Computed values

Formula  Space group  Case  Theory  Remark  Result  experiment
Ca2Pd3Bi5  Cmc2_1, #36  -  r2SCAN+rVV10  -  energy above the hull (EAH) 49 meV/atom; cohesive energy Ec 3.58 eV/atom; Fermi-level density of states 0.36 per eV per atom; unenhanced Sommerfeld coefficient γ 8.4 mJ/(mol K²); density 9.66 g/cm3; formation energy per atom including spin-orbit coupling -0.495 eV/atom  -
MgO  F-43m  -  r2SCAN, quasi-harmonic to first order, at constant pressure, with the electrons' part, if any  -  heat capacity at constant pressure at 300 K (r2SCAN) 36.4 J/(mol K)  MgO (Fm-3m): heat capacity 37.15 J/(mol K) (single crystal, 298 K, macrocrystal)
TaPt2Ni  I4/mmm  -  PBEsol+DMFT  -  Sommerfeld coefficient γ 4.572 mJ/(mol K²)  -
Mn2NiPt5  Pbam, #55  -  DFT (r2SCAN)  -  energy above the hull (EAH) 1 meV/atom; cohesive energy Ec 5.43 eV/atom; Fermi-level density of states 0.50 per eV per atom; unenhanced Sommerfeld coefficient γ 9.52 mJ/(mol K²); density 16.47 g/cm3; formation energy per atom including spin-orbit coupling -0.471 eV/atom  -
MgVGe  P4/nmm  (100) surface, 3.8 Å film  PBEsol+DMFT  -  Sommerfeld coefficient γ 13.581 mJ/(mol K²)  -
CuZn in which lead replaces 1 of 10 zinc atoms  -  -  DFT (r2SCAN)  it fails the test of stability  volume change relative to the constituent elements -4.62 %; ΔHf -0.0255 eV/atom; E_hull (compound itself excluded from the hull) 0.072 eV/atom  -
CrFe2Ni2  P-1  -  DFT (r2SCAN)  -  energy above the hull (EAH) 140 meV/atom; cohesive energy Ec 4.37 eV/atom; Fermi-level density of states 0.86 per eV per atom; unenhanced Sommerfeld coefficient γ 10.10 mJ/(mol K²); density 8.03 g/cm3  -
a-Si0.68Mg0.22B0.1OxNy (N/(N+O) = 0.25)  -  -  r2SCAN+rVV10  a learned potential made the glass  vibrational entropy at 300 K 1.60 k_B per atom; zero-point energy per atom 103 meV/atom  -
CuBe3AlO5  R3m  -  r2SCAN+U, quasi-harmonic to first order, at constant pressure, with the electrons' part, if any  -  Cp(300 K) from r2SCAN+U 150 J/(mol K)  -
Dy2NiSn6  Cmmm, #65  -  DFT (r2SCAN)  4f levels left out  energy above the hull (EAH) 0.0 meV/atom; Fermi-level density of states 0.32 per eV per atom; unenhanced Sommerfeld coefficient γ 6.75 mJ/(mol K²); density 8.42 g/cm3; formation energy per atom including spin-orbit coupling -0.489 eV/atom  -
Co6AlSi  P4/mmm  -  PBEsol+DMFT at 600 K with a fixed double counting  -  magnetic-ion share of the DMFT DOS at the gap edge where that share is smaller (0 if gapless or if a wide band sets the gap) 0.00 %; electronic heat capacity coefficient by DMFT 194.4 mJ/(mol K²)  -
Hf3SnC2  P6_3/mmc, #194  -  DFT (r2SCAN)  -  energy above the hull (EAH) 0.0 meV/atom; cohesive energy Ec 7.21 eV/atom; Fermi-level density of states 0.26 per eV per atom; unenhanced Sommerfeld coefficient γ 3.60 mJ/(mol K²); density 11.94 g/cm3; formation energy per atom including spin-orbit coupling -0.949 eV/atom  density 12.3 g/cm³ (theoretical density from lattice parameters)
Y4TlIn3  P4/mmm, #123  -  DFT (r2SCAN)  -  energy above the hull (EAH) 25 meV/atom; cohesive energy Ec 3.79 eV/atom; Fermi-level density of states 0.54 per eV per atom; unenhanced Sommerfeld coefficient γ 10.16 mJ/(mol K²); density 7.05 g/cm3; formation energy per atom including spin-orbit coupling -0.583 eV/atom  -
Hf3GeC2  P6_3/mmc, #194  -  r2SCAN, harmonic, at constant volume  -  constant-volume heat capacity at 298 K (r2SCAN, harmonic approximation) 122.4 J/(mol K)  -
LaZrIr  P4/nmm  -  DFT (r2SCAN)  -  energy above the hull (EAH) 0.0 meV/atom; cohesive energy Ec 6.34 eV/atom; Fermi-level density of states 1.10 per eV per atom; unenhanced Sommerfeld coefficient γ 7.80 mJ/(mol K²); density 9.40 g/cm3; formation energy per atom including spin-orbit coupling -0.756 eV/atom  -
Mg6Ni2Ag  Immm, #71  -  DFT (r2SCAN)  -  energy above the hull (EAH) 23 meV/atom; cohesive energy Ec 2.61 eV/atom; Fermi-level density of states 0.41 per eV per atom; unenhanced Sommerfeld coefficient γ 8.64 mJ/(mol K²); density 3.82 g/cm3  -
YNi2GeSb  Fmm2  -  PBEsol+DMFT  -  Sommerfeld coefficient γ 5.760 mJ/(mol K²)  -
PdAgO2  Pmmm, #47  -2% biaxial strain in the (001) plane  PBEsol+DMFT  -  Sommerfeld coefficient γ 5.544 mJ/(mol K²)  -
Au4Al with 2 of 16 Au atoms replaced by Pt and 1 of 4 Al atoms by Pb  -  -  DFT (r2SCAN)  it fails the test of stability  volume change relative to the constituent elements 0.398 %; ΔHf -0.191 eV/atom; E_hull (compound itself excluded from the hull) 0.093 eV/atom  -
Hg3MoF6  C2/m, #12  -  r2SCAN+U+rVV10  -  energy above the hull (EAH) 49 meV/atom; Fermi-level density of states 0.08 per eV per atom; unenhanced Sommerfeld coefficient γ 1.9 mJ/(mol K²); density 8.29 g/cm3; formation energy per atom including spin-orbit coupling -1.884 eV/atom  -
Ta2Sb5S12  C2/m, #12  -  r2SCAN+rVV10  -  energy above the hull (EAH) 109 meV/atom; cohesive energy Ec 4.05 eV/atom; Fermi-level density of states 0.18 per eV per atom; unenhanced Sommerfeld coefficient γ 8.0 mJ/(mol K²); density 5.03 g/cm3; formation energy per atom including spin-orbit coupling -0.481 eV/atom  -
TaPt3  Pmmn, #59  -  DFT (r2SCAN)  -  phonon entropy at 50 K 18.8 J/(mol K); phonon entropy at 100 K 60.8 J/(mol K); phonon entropy at 200 K 120.4 J/(mol K); phonon entropy at 298 K 158.4 J/(mol K); phonon entropy at 600 K 227.2 J/(mol K); phonon entropy at 1000 K 278.0 J/(mol K)  -
K2Ni2NpSe4  C2/m, #12  -  DFT (r2SCAN)  -  energy above the hull (EAH) 34 meV/atom; cohesive energy Ec 4.00 eV/atom; Fermi-level density of states 0.32 per eV per atom; unenhanced Sommerfeld coefficient γ 6.75 mJ/(mol K²); density 5.53 g/cm3; formation energy per atom including spin-orbit coupling -1.151 eV/atom  -
Yb3Pt4  R-3, #148  -  DFT (r2SCAN)  -  energy above the hull (EAH) 65 meV/atom; cohesive energy Ec 5.22 eV/atom; Fermi-level density of states 1.94 per eV per atom; unenhanced Sommerfeld coefficient γ 31.99 mJ/(mol K²); density 15.48 g/cm3; formation energy per atom including spin-orbit coupling -1.091 eV/atom  -
Ca3PtPd8  R-3m, #166  -  PBEsol+DMFT  -  Sommerfeld coefficient γ 24.56 mJ/(mol K²)  -
YNi6P4  P-6m2, #187  -  PBEsol+DMFT  -  Sommerfeld coefficient γ 10.99 mJ/(mol K²)  -
La2NiPdGe2  P-6m2, #187  -  DFT (r2SCAN)  -  energy above the hull (EAH) 34 meV/atom; cohesive energy Ec 4.92 eV/atom; Fermi-level density of states 1.05 per eV per atom; unenhanced Sommerfeld coefficient γ 14.88 mJ/(mol K²); density 7.31 g/cm3  -
ZrRhSn  P-62m  -  DFT (r2SCAN)  -  energy above the hull (EAH) 13 meV/atom; cohesive energy Ec 5.62 eV/atom; Fermi-level density of states 0.22 per eV per atom; unenhanced Sommerfeld coefficient γ 1.56 mJ/(mol K²); density 9.11 g/cm3; formation energy per atom including spin-orbit coupling -0.824 eV/atom  -
MnAu3Zn  P2_1/m, #11  -  DFT (r2SCAN)  -  energy above the hull (EAH) 21 meV/atom; cohesive energy Ec 3.25 eV/atom; Fermi-level density of states 0.27 per eV per atom; unenhanced Sommerfeld coefficient γ 3.25 mJ/(mol K²); density 14.44 g/cm3; formation energy per atom including spin-orbit coupling -0.263 eV/atom  -
Sc12Co5Sb  Immm, #71  -  DFT (r2SCAN)  -  energy above the hull (EAH) 0.0 meV/atom; cohesive energy Ec 4.46 eV/atom; Fermi-level density of states 0.56 per eV per atom; unenhanced Sommerfeld coefficient γ 23.8 mJ/(mol K²); density 4.53 g/cm3; formation energy per atom including spin-orbit coupling -0.318 eV/atom  -
Lu4Ni13C4  Cmmm, #65  -  DFT (r2SCAN)  -  energy above the hull (EAH) 0.0 meV/atom; cohesive energy Ec 5.50 eV/atom; Fermi-level density of states 0.47 per eV per atom; unenhanced Sommerfeld coefficient γ 23.1 mJ/(mol K²); density 9.69 g/cm3  -
TiPd2Au3  P2_1/m, #11  -  DFT (r2SCAN)  -  energy above the hull (EAH) 26 meV/atom; cohesive energy Ec 4.23 eV/atom; Fermi-level density of states 0.45 per eV per atom; unenhanced Sommerfeld coefficient γ 6.42 mJ/(mol K²); density 14.59 g/cm3; formation energy per atom including spin-orbit coupling -0.387 eV/atom  -